Formula, Symmetry, Theory, Unit cell volume (Z = 2) [Å³]
orthorhombic V5Ge, "Cmmm, no. 65", r2SCAN, 160.3